Computed values

TiNbC2 (R-3m), Hf as a dilute alloying solute by r2SCAN meta-GGA → solution energy of Hf -1.97 eV, enthalpy of solution of Hf at saturation 0.23 eV, change in crystal volume on incorporating a single hafnium impurity 4.8 Å3